First-principles data

HfAuZn2 intermetallic (space group Cmcm, #63) by r2SCAN → energy above the convex hull 35 meV/atom, energy of cohesion 3.52 eV atom⁻¹, DOS at the Fermi level 0.57 per eV per atom, γ_bare 5.40 mJ/(mol K²), ρ_calc 12.49 g/cm³, DFT+SOC formation energy -0.352 eV atom⁻¹